First-principles data

Cd31CrO16Te16 (space group C2, No. 5) was studied in r2SCAN, where its unit cell volume (Z = 2) equals 3023 Å³.
Within r2SCAN, ZrRuP (space group Pnma) is found to have a unit cell volume of 183.1 Å³ and a number of atoms in the cell of 12.
Within r2SCAN, MgZnAl3 (space group P2_1/m, No. 11) is found to have a volume of the conventional unit cell (10 atoms) of 174.6 Å³.
NdNi2Al3 (space group P6/mmm, No. 191) was studied in r2SCAN, where its volume of the conventional unit cell equals 97.98 Å³, its number of atoms in the cell equals 6 and its volume per atom equals 16.33 Å³.
Within LDA, KBiHfTiO6 (space group F-43m, No. 216) is found to have a cell volume of 493.1 Å³ and a number of atoms in the cell of 40.
LiBaTaSe4 (space group I-4, No. 82) was studied in r2SCANh, where its unit cell volume equals 429.2 Å³ and its number of formula units Z equals 2.
Within PET-MAD-S 1.6 (machine-learned potential), Au2CuP (space group P4/mmm, No. 123) is found to have a volume of the conventional unit cell (Z = 1) of 61.74 Å³ and a volume per atom of 15.43 Å³.
TaWRu4Rh2 (space group P4/mmm, No. 123) was studied in LDA, where its conventional cell volume equals 111.0 Å³, its number of atoms in the cell equals 8 and its volume per atom equals 13.88 Å³.
SnMgO2 (space group Aem2) was studied in LDA, where its unit cell volume equals 208.0 Å³ and its number of atoms in the cell equals 16.
Within PBE, Ag2O (space group P-3m1) is found to have a cell volume (6 atoms) of 88.26 Å³ and a volume per atom of 14.71 Å³.
Within r2SCAN, Ru2PtNiAl4 (space group P4mm, No. 99) is found to have a unit cell volume of 105.4 Å³ and a number of formula units Z of 1.
Within r2SCANh, CsAlBiH (space group P3m1) is found to have a volume of the unit cell of 121.0 Å³ and a number of atoms in the cell of 4.
AcNiZn2 (space group Cmcm, No. 63) was studied in r2SCAN, where its volume of the conventional unit cell (Z = 4) equals 319.4 Å³.
CaThIBr5 (space group P1, No. 1) was studied in r2SCAN+D3(BJ), where its volume of the unit cell equals 299.0 Å³ and its number of atoms in the cell equals 8.
Within HSE06, SrPbSO6 (space group P312, No. 149) is found to have a unit cell volume (9 atoms) of 120.0 Å³.
NaAlH4 (space group I41/a) was studied in PBE, where its conventional cell volume equals 279.1 Å³, its number of formula units Z equals 4 and its volume per atom equals 11.63 Å³.
Within PBE, Ru is found to have a unit cell volume of 27.51 Å³ and a number of atoms in the cell of 2.
TiGa (space group Pm-3m, No. 221) was studied in MACE-MPA-0 (machine-learned potential), where its cell volume (Z = 1) equals 32.33 Å³.
Within MACE-MPA-0 (machine-learned potential), Ru3Ir (space group Pmmn, No. 59) is found to have a unit cell volume (8 atoms) of 112.1 Å³.
Within TPSS, Na4IBr3 (space group Pm-3m) is found to have a unit cell volume (8 atoms) of 234.7 Å³.
Within r2SCAN+rVV10, Ba3Cu (space group Cmcm, No. 63) is found to have a conventional cell volume of 751.2 Å³, a number of atoms in the cell of 16 and a volume per atom of 46.95 Å³.
Within r2SCAN+rVV10, PaZrI4 (space group Cm) is found to have a unit cell volume (Z = 2) of 410.2 Å³.
MgInAlSe4 (space group I-4, No. 82) was studied in PET-OMat-S (machine-learned potential), where its volume of the unit cell (Z = 2) equals 395.2 Å³.
Within PBE, α-Sr2CrO4 is found to have a cell volume V of 184.8 Å³ and a number of formula units Z of 2.